First-principles data

## melt-quenched amorphous Hf$_{18.18}$Si$_{18.18}$N$_{18.18}$O$_{45.45}$ (at.%), As$_\text{Si}$, avg. over sites
DFT-HSE06 results
remark: this method failed its lab check in oxides; a learned potential made the glass
effective electron–electron correlation energy U (charge state 0): -1.86 eV

## rhombohedral perovskite LaAlO$_3$, V$_\text{Al}$–H$_\text{i}$ complex
DFT-r2SCAN results
remark: the host may rearrange around v_Al–H_i(+1); a level of v_Al–H_i may be missing
association energy ((V$_\text{Al}$–H$_\text{i}$) (q = +1) from V$_\text{Al}$ (q = 0) + H$_\text{i}$ (q = +1), isolated defects minus complex): 1.90 eV

## CaAg2GaAl (space group Imm2)
DFT-r2SCAN results
unscreened Drude plasma energy: 6.09 eV
smallest eigenvalue of the unscreened plasma frequency tensor: 5.76 eV
lowest plasmon frequency: 11.35 eV
localized surface plasmon resonance quality factor −ε$_1$/ε$_2$ at 633 nm: 0.50
solar absorptivity of the opaque material: 32 %
visible light transmittance of a 10 nm film: 29 %

## dolomite (CaMgC$_2$O$_6$), uniaxial strain ∥ [11$\bar{2}$0]: -0.8%
PET-OMAD-S (machine-learned potential) results
ΔE vs. the undeformed cell: 0.269 meV/atom
uniaxial stress (+ tensile, − compressive): -1.027 GPa